Computed values

Hf₂VS₄Te₂ in C2/m, monoclinic
functional: PBEsol+DMFT
Sommerfeld coefficient γ: 52.011 mJ/(mol K²)

In₄GaBi₃ in C2/m, monoclinic
functional: r²SCAN+rVV10
E_above_hull: 91 meV per atom
crystal binding energy relative to isolated atoms: 2.60 eV per atom
density of states at the Fermi level: 0.43 per eV per atom
γ_band: 8.16 mJ/(mol K²)
theoretical density: 8.57 g/cm^3
formation enthalpy with spin-orbit coupling: 0.059 eV per atom